Calculated properties

We ran Hartree-Fock on Ga4SnSb2Te in Fmm2, #42 and found that its conventional cell volume (Z = 12) is 2972 Å³.
We ran r2SCAN+U on CoTaRe2O5 in Pm, #6 and found that its conventional cell volume is 101.2 Å³, its number of atoms in the cell is 9 and its volume per atom is 11.25 Å³.
When Na4Br3Cl in Pm-3m, #221 is calculated with DFT-PBE, the conventional cell volume is 210.2 Å³ and the number of atoms in the cell is 8.
We ran DFT-r2SCAN on Li3Rh2Bi2 in R-3m, #166 and found that its conventional cell volume (hexagonal axes, Z = 3) is 369.0 Å³ and its volume per atom is 17.57 Å³.
We ran MACE-MPA-0 (machine-learned potential) on MoCoCu2 in P4/mmm, #123 and found that its conventional cell volume (Z = 1) is 50.81 Å³ and its volume per atom is 12.70 Å³.
We ran SevenNet-0 (machine-learned potential) on BaCuAg in Amm2 and found that its conventional cell volume (Z = 2) is 170.6 Å³.
We ran BEEF-vdW on Ti3Ir2Ga3 in P-62m and found that its conventional cell volume (Z = 1) is 128.8 Å³ and its volume per atom is 16.11 Å³.
When CsRb2BiF6 in R3 is calculated with DFT-PBEsol, the conventional cell volume (hexagonal axes) is 685.1 Å³ and the number of formula units Z is 3.